First-principles data

At the MACE-MPA-0 (machine-learned potential) level, InSnSb (#186) shows a unit cell volume (6 atoms) of 185.4 Å³. According to PBE, Sr2OSe (#166) has a unit cell volume (hexagonal axes) of 285.9 Å³ and a number of formula units Z of 3. According to PET-OMat-S+D3(BJ) (machine-learned potential), ZrSSe (#164) has a unit cell volume of 138.7 Å³, a number of atoms in the cell of 6 and a volume per atom of 23.12 Å³. At the rev-vdW-DF2 level, NbWSe2Te2 (#156) shows a unit cell volume (Z = 1) of 146.7 Å³ and a volume per atom of 24.45 Å³. According to HSE06, TiRhCuPb (#216) has a unit cell volume (Z = 4) of 255.5 Å³. At the r2SCANh level, La3Ga3Al2SnO14 (#150) shows a unit cell volume of 300.2 Å³ and a number of formula units Z of 1. At the SevenNet-0 (machine-learned potential) level, Sr2BiH2 (#139) (remark: doubtful: it relaxed to a cell whose proportions differ from the given one's by over 8%) shows a unit cell volume of 241.3 Å³ and a number of atoms in the cell of 10. At the PBE level, ordered InSb0.5As0.5 (#115) shows a unit cell volume of 131.9 Å³ and a number of atoms in the cell of 4. According to r2SCAN, PtVB5P6O26 (#30) has a unit cell volume of 896.2 Å³, a number of formula units Z of 2 and a volume per atom of 11.49 Å³. According to optB88-vdW, CuBiS (#1) has a unit cell volume (6 atoms) of 148.8 Å³ and a volume per atom of 24.80 Å³. At the PBEsol level, YScGaN3 (#156) shows a unit cell volume (6 atoms) of 69.49 Å³. According to PBE+D4, ordered InTe0.5Se0.5 (#160) has a unit cell volume (hexagonal axes) of 383.7 Å³, a number of atoms in the cell of 12 and a volume per atom of 31.98 Å³. At the r2SCAN+U level, K4NiPd3O8 (#12) shows a unit cell volume of 423.7 Å³, a number of atoms in the cell of 32 and a volume per atom of 13.24 Å³. According to r2SCAN, LuAc2GaO6 (Fm-3m) has a unit cell volume (Z = 4) of 546.4 Å³. At the r2SCAN+rVV10 level, SrAcAgSe3 (#11) shows a unit cell volume (Z = 2) of 355.4 Å³. At the WC level, Ca3PClBr2 (#123) shows a unit cell volume (7 atoms) of 190.3 Å³ and a volume per atom of 27.18 Å³.